We ran r²SCAN+rVV10 on Mn3PtTe8 in R-3m and found that its Mn-site V_zz is 0.47 ×10²¹ V/m², its modulus of the manganese nuclear quadrupole coupling e²Qq/h is 3.77 MHz and its highest nuclear quadrupole resonance frequency of manganese is 1.11 MHz.
We ran r²SCAN, with independent particles on PrCoGe in P4/nmm and found that its film k at 193 nm is 2.32 and its film RI at 193 nm is 1.66.
We ran DFT-r2SCAN on Ir₃Re in P6₃/mmc, No. 194 and found that its Im ε_inter at ħω = 0.5 eV is 129, its Im ε_inter at ħω = 0.75 eV is 78, its Im ε_inter at ħω = 1 eV is 49, its Im ε_inter at ħω = 1.25 eV is 34, its Im ε_inter at ħω = 1.5 eV is 30 and its Im ε_inter at ħω = 2 eV is 29.
When holes in InPSeS3 in P1 is calculated with r²SCAN+SOC, the maximum PF/τ at 300 K with a Seebeck coefficient of at least 100 μV/K in magnitude is 4.1 ×10¹⁰ W/(m K² s).
When calciotantite (CaO₁₁Ta₄) is calculated with DFT-r2SCAN, the energy above the convex hull is 0.0 meV/atom, the E_coh is 7.29 eV/atom, the density is 7.58 g/cm³ and the formation energy per atom including spin-orbit coupling is -3.212 eV/atom. In experiments on it, the density is 7.58 g/cm³ (directly measured density).
When As₂CaFeO₁₀Zn in P-1, No. 2 is calculated with r²SCAN+U, the F_vib(50 K) is 71 meV/atom, the F_vib(100 K) is 70 meV/atom, the F_vib(200 K) is 60 meV/atom, the F_vib(298 K) is 43 meV/atom, the F_vib(600 K) is -45 meV/atom and the F_vib(1000 K) is -215 meV/atom.
When In₂Se₄SnU in P2/m, No. 10 is calculated with r²SCAN+rVV10 shifted to the HSE06 gap, the principal refractive index at 589 nm (42° from a) is 4.05, the n at 589 nm along the indicatrix axis 24° from the crystallographic c axis is 4.26 and the refractive index n_b at 589 nm is 5.23.
We ran DFT-r2SCAN on N₁₄P₈Sr in Cmcm, No. 63 and found that its calculated smallest direct gap is 4.68 eV.
We ran DFT-r2SCAN on CsO₈RuS₂ in R-3, No. 148 and found that its V/N is 15.0 Å^3/atom.
We ran r²SCAN+U on O₆Ta₂Ti in P4₂/mnm, No. 136 and found that its net spin moment is 0.00 Bohr magnetons per atom.
We ran DFT-r2SCAN on Eu2GeOsO8 in C2 and found that its calculated band gap E_g of the nonmetallic spin channel is 1.94 eV.
We ran DFT-r2SCAN on KTeOF3 in P42/n and found that its F_vib(50 K) is 46 meV/atom, its F_vib(100 K) is 42 meV/atom, its F_vib(200 K) is 26 meV/atom, its F_vib(298 K) is 0.0 meV/atom, its F_vib(600 K) is -119 meV/atom and its F_vib(1000 K) is -335 meV/atom.
We ran DFT-r2SCAN on Ge₂PSc₆Se₃ in C2/m, No. 12 and found that its mean Sc Bader volume is 11.3 Å³, its mean Ge Bader volume is 30.0 Å³, its mean P Bader volume is 28.3 Å³ and its mean Se Bader volume is 29.8 Å³.
We ran DFT-r2SCAN on Heusler Co₂GaMn in Fm-3m, No. 225 and found that its Co root mean square displacement (1D RMSD) at 298 K is 0.064 Å, its Mn root mean square displacement (1D RMSD) at 298 K is 0.061 Å and its Ga root mean square displacement (1D RMSD) at 298 K is 0.065 Å.
We ran DFT-r2SCAN on BaMg₆Sn₄ in P-6m2, No. 187 and found that its 400–700 nm absorption cross section per volume of a sphere in water in the small-particle limit is 8.7 μm²/μm³ and its 700–1350 nm absorption cross section per volume of a sphere in water in the small-particle limit is 4.9 μm²/μm³.
When O₇Si₂SrZr in C2, No. 5 (at 600 K) is calculated with DFT-r2SCAN, the lattice thermal conductivity (k_L) is 2.0 W m⁻¹ K⁻¹, the k_L (no isotope scattering) is 2.0 W m⁻¹ K⁻¹, the lattice thermal conductivity including grain-boundary scattering (100 nm grains) is 1.9 W m⁻¹ K⁻¹, the phononic thermal diffusivity is 0.69 mm²/s, the volumetric heat capacity at constant volume is 2.83 MJ/(m³ K) and the mode-heat-capacity-weighted average anharmonic linewidth as a percentage of frequency is 4.3.
When NiPdSiSr in R3m, No. 160 is calculated with DFT (LDA), the calculated band gap E_g is 0.00 eV.
We ran DFT-r2SCAN on O₈RbSe₂Y in P-3, No. 147 and found that its Se-site V_zz is -6.73 ×10²¹ V/m² and its η_Q(Se) is 0.00.
When BaGeO2 in R-3m is calculated with DFT-r2SCAN, the enthalpy of formation is -2.08 eV/atom.
We ran DFT-r2SCAN on Cs2CdV2O6Cl2 in Cm (remark: without LO-TO splitting) and found that its highest optical phonon frequency at Γ is 996 cm⁻¹.
When AlAsIn₂N₂ in P3m1, No. 156 (on the lattice of In2AlN2P) is calculated with DFT-HSE06, the calculated band gap E_g is 0.00 eV.
We ran r²SCAN+rVV10 on amorphous silicon phosphorus potassium oxide (P/(Si+P+K) = 0.3, K/(Si+P+K) = 0.2) (remark: a learned potential made the glass; this method failed its lab check; its conductivities tend to be low) and found that its Allen-Feldman thermal conductivity at 100 K is 0.332 W m⁻¹ K⁻¹, its Allen-Feldman thermal conductivity at 150 K is 0.438 W m⁻¹ K⁻¹, its Allen-Feldman thermal conductivity at 200 K is 0.513 W m⁻¹ K⁻¹, its Allen-Feldman thermal conductivity at 250 K is 0.569 W m⁻¹ K⁻¹, its Allen-Feldman thermal conductivity at 400 K is 0.672 W m⁻¹ K⁻¹ and its Allen-Feldman thermal conductivity at 500 K is 0.711 W m⁻¹ K⁻¹.
When weberite-type Dy₃O₇Ta in C222₁, No. 20 is calculated with DFT-r2SCAN (remark: signs depend on the cell's orientation), the NLO coefficient d14 is -0.18 pm/V.
When GaRhF6 in R-3 is calculated with DFT-r2SCAN, the calculated band gap E_g is 2.25 eV.
When HfMn2Zn3 in P4/mmm (on the lattice of HfTi2Zn3) is calculated with HSEsol, the DOS within ~0.2 eV of E_F is 0.369 states/eV per atom, the spin polarization near E_F is -4.58 % and the largest atomic spin magnetic moment is 4.261 μ_B.
We ran DFT-r2SCAN on GaO₆Y₃(110) in Cmc2₁, No. 36 and found that its E_vac − E_VBM is 5.60 eV.
We ran DFT-r2SCAN on GeTa₃ in I-4, No. 82 (at 600 K) (remark: metallic, and in good metals electrons carry most of the heat; the lattice part leaves out scattering by electrons, so may be too high) and found that its a-axis lattice thermal conductivity is 2.3 W m⁻¹ K⁻¹, its lattice thermal conductivity κ_l in the b direction is 2.3 W m⁻¹ K⁻¹ and its c-axis phonon thermal conductivity k_ph is 3.8 W m⁻¹ K⁻¹.
We ran DFT-r2SCAN on C₄RhSc₃ in C2/m, No. 12 and found that its mean Sc Bader volume is 9.5 Å³, its mean Rh Bader volume is 16.2 Å³ and its mean C Bader volume is 12.0 Å³.
When Te₄Ti₂Zn in C2/m, No. 12 is calculated with HSEsol+SOC, the calculated band gap E_g is 0.00 eV.
When TaW4Mo5 in P4/mmm is calculated with EAM (force field), the C44 is 125.7 GPa, the ν_VRH is 0.303, the longitudinal wave velocity of the polycrystalline aggregate is 5.574 km s⁻¹, the transverse elastic wave velocity in the polycrystal is 2.961 km s⁻¹ and the θ_D from the mean sound velocity is 390.6 K.
We ran r²SCAN+rVV10 on Y3CuTe2 in C2/m and found that its Drude plasma frequency is 2.26 eV, its root mean square (RMS) electron velocity on the Fermi surface is 2.58 ×10⁵ m/s, its product of resistivity and mean free path is 27.0 ×10⁻¹⁶ Ω m², its minimum unscreened plasma frequency is 1.76 eV, its largest principal plasma frequency is 2.50 eV and its resistivity × MFP along the best axis is 22.2 ×10⁻¹⁶ Ω m².
When Fe2NiAs in I4/mmm is calculated with PET-OMat-S (machine-learned potential), the enthalpy of formation is -0.05 eV/atom.